First-principles data

Zr6PtIn intermetallic [Pm-3, cubic]
functional: PBEsol
conventional cell volume: 163.6 Å³
number of atoms in the cell: 8

Cs6SrCl8 [R-3]
functional: r²SCAN+rVV10
volume of the conventional unit cell (hexagonal axes): 1705 Å³
number of atoms in the cell: 45
volume per atom: 37.89 Å³

SrNa4CSe [P-6m2, hexagonal]
functional: PBEsol
volume of the conventional unit cell: 169.9 Å³
number of atoms in the cell: 7

Zr2AsTe2 [P-3m1]
functional: r²SCAN+rVV10
unit-cell volume (Z = 1): 133.1 Å³

strontium zirconium oxide Sr6ZrO8 [Fm-3m, cubic]
functional: rigid-ion Morse (force field)
cell volume (60 atoms): 1063 Å³

Fe6Ge2Si [P-62m, hexagonal]
functional: r2SCAN
unit cell volume (Z = 1): 109.4 Å³
volume per atom: 12.15 Å³

yttrium gold oxide YAuO2 [R-3m, rhombohedral]
functional: PBEsol
volume of the unit cell (hexagonal axes): 194.0 Å³
number of formula units Z: 3

anatase-type SnO2 [I41/amd, tetragonal]
functional: vdW-DF-cx
unit-cell volume: 171.0 Å³
number of atoms in the cell: 12

TiSiC2 [P63mc, hexagonal]
functional: MACE-MPA-0 (machine-learned potential)
unit-cell volume: 190.2 Å³
number of formula units Z: 4
volume per atom: 11.89 Å³

GaCu2BSeS3 [Cc, monoclinic]
functional: PBEsol
conventional cell volume (32 atoms): 535.6 Å³

tungsten molybdenum nitride W6MoN7 [P-6m2, hexagonal]
functional: PBEsol
cell volume (14 atoms): 140.6 Å³

PuRhH5 [Immm]
functional: r2SCAN
volume of the unit cell: 126.6 Å³
number of atoms in the cell: 14

Ba3Lu2S6 [I4/mmm]
functional: MACE-MPA-0 (machine-learned potential)
volume of the conventional unit cell (22 atoms): 652.5 Å³

lithium niobium tungsten oxide LiNbWO6 [R3, rhombohedral]
functional: r2SCAN
cell volume (hexagonal axes, 27 atoms): 315.9 Å³
volume per atom: 11.70 Å³

Ga2SbI [P-6m2, hexagonal]
functional: LDA
conventional cell volume (Z = 2): 254.2 Å³

InBa2SbSe5 [Cmc21, orthorhombic]
functional: r²SCAN+rVV10
unit cell volume (36 atoms): 1077 Å³
volume per atom: 29.92 Å³

OsSbSe [P21/c, monoclinic]
functional: r2SCAN
cell volume: 241.9 Å³
number of atoms in the cell: 12

potassium silver telluride KAgTe [P-6m2, hexagonal]
functional: r2SCAN
volume of the conventional unit cell: 97.37 Å³
number of formula units Z: 1
volume per atom: 32.46 Å³

Y3Sc9Ge4 [P4mm]
functional: r2SCAN
volume of the unit cell: 370.9 Å³
number of atoms in the cell: 16

Cd4SeTe3 [Pmm2, orthorhombic]
functional: LDA
unit cell volume: 255.6 Å³
number of formula units Z: 1

YAlN2 [P3m1]
functional: PET-OMat-S+D3(BJ) (machine-learned potential)
unit-cell volume: 56.58 Å³
number of formula units Z: 1

Zn4Hg4S3Te5 [P3m1, trigonal]
functional: PBEsol
cell volume V: 443.7 Å³
number of formula units Z: 1

YPtGa5 intermetallic [P4/mmm, tetragonal]
functional: r2SCAN
cell volume V (Z = 1): 128.9 Å³

Cr2FeNi9 intermetallic [P4/mmm, tetragonal]
functional: r2SCAN
unit cell volume: 131.9 Å³
number of atoms in the cell: 12